{"formula": "orthorhombic zinc gallate (ZnGa₂O₄)", "sg": "Imma, #74", "case": "(011) slab, terminated by half a plane of Zn₂Ga, with O beneath, from the bulk band edges", "xc": "r²SCAN", "surface electron affinity [eV]": 3.50}
{"formula": "monoclinic BiIn₂GaS₆ (bismuth indium gallium sulfide)", "sg": "P2₁/m, #11", "case": "(010) slab, 7.6 Å film", "xc": "HISS+SOC", "surface electron affinity [eV]": 4.41}
{"formula": "normal spinel magnesium orthotitanate(110) surface", "sg": "Fd-3m, #227", "case": "terminated by half a plane of MgO₂, with MgTiO₂ beneath, from the bulk band edges", "xc": "HSE", "surface electron affinity [eV]": 1.80}
{"formula": "tetragonal SrPbSe₂ (strontium lead selenide)", "sg": "P4/mmm, #123", "case": "(110) slab, 18.4 Å film", "xc": "GGA-PBEsol", "surface electron affinity [eV]": 3.18}
{"formula": "orthorhombic SrO₃ (strontium oxide)", "sg": "Aea2, #41", "case": "(100) slab, 14.7 Å film", "xc": "mBEEF", "surface electron affinity [eV]": 1.29}
{"formula": "Ba2GaSnAs", "sg": "P21/m", "case": "(010) surface, 4.6 Å film", "xc": "GGA-PBEsol", "surface electron affinity [eV]": 2.59}
{"formula": "tetragonal SrH₄N₂(110) surface", "sg": "I4₁/amd, #141", "case": "5.8 Å film", "xc": "r²SCAN", "surface electron affinity [eV]": 1.50}
{"formula": "cubic thorium disulfide (ThS₂)", "sg": "Fm-3m, #225", "case": "(111) slab, 11.4 Å film", "xc": "PBEsol+SOC", "surface electron affinity [eV]": 3.63}